Simulation summary

Crystal & Symmetry & Functional & Worst-axis resistivity scaling figure of merit ρ$_{0}$ × λ [×10⁻¹⁶ Ω m²] \\
\hline
Sr$_{2}$Co$_{4}$GaSi$_{3}$ & #99 & r²SCAN & 22.7 \\
La6CoIn & C2/m & r²SCAN & 30.4 \\